When layered lithium cobalt dioxide is calculated with GW (G₀W₀@PBEsol), the calculated band-gap energy is 1.86 eV.
When orthorhombic Cu1 Te1 Tl1 (space group Pnma, no. 62) is calculated with DFT-HSE06, the calculated band-gap energy is 0.78 eV.
When cubic Cs3 H1 Pt1 (space group Pm-3m, no. 221) is calculated with r2SCAN+rVV10, the calculated band-gap energy is 1.31 eV.
When rhombohedral Br2 Ge1 Y2 (space group R-3m, no. 166) is calculated with r2SCAN+rVV10, the calculated band-gap energy is 0.39 eV.
When triclinic Ba3 P14 (space group P-1, no. 2) is calculated with DFT-HSE06, the calculated band-gap energy is 2.43 eV.
When Na2Pt (space group P6/mmm) is calculated with DFT-PBE, the calculated band-gap energy is 0.00 eV.
When orthorhombic Ag1 S1 Tl1 (space group Pnma, no. 62) is calculated with DFT-HSE06, the calculated band-gap energy is 1.07 eV.
When cubic Cs2 I6 Li1 Lu1 (space group Fm-3m, no. 225) is calculated with DFT-HSE06, the calculated band-gap energy is 4.26 eV.